Calculated properties

compound & functional & remark & result \\
\hline
K0.5Ag0.5TaO3/AgSbO3 on LSAT(001) & a dielectric-dependent hybrid with spin–orbit coupling & this method failed a lab check: barrier for electrons & conduction-band edge of AgSbO3 above that of K0.5Ag0.5TaO3 -1.98 eV \\
In0.8125Ga0.1875As0.6875P0.3125/InP on InP(001) & HSE06 with spin–orbit coupling & - & conduction-band edge of InP above that of In0.8125Ga0.1875As0.6875P0.3125 0.281 eV; valence-band edge of In0.8125Ga0.1875As0.6875P0.3125 above that of InP 0.375 eV; computed band gap of In0.8125Ga0.1875As0.6875P0.3125 0.728 eV; computed band gap of InP 1.384 eV \\